DFT results

Within r2SCAN + spin-orbit coupling, hole transport in LiUO2(AsO4)·4H2O (#85) (remark: The holes are so heavy that they may hop rather than move in bands, which the calculation assumes) is found to have a Seebeck coefficient at 300 K (doping 1e+18 per cm³) of 733 μV/K, a Seebeck coefficient at 300 K (doping 1e+19 per cm³) of 534 μV/K, a Seebeck coefficient at 300 K (doping 1e+20 per cm³) of 336 μV/K and a Seebeck coefficient at 300 K (doping 1e+21 per cm³) of 137 μV/K.

Within r2SCAN, Hf2N2Te (#15) is found to have a bulk modulus of 92 GPa.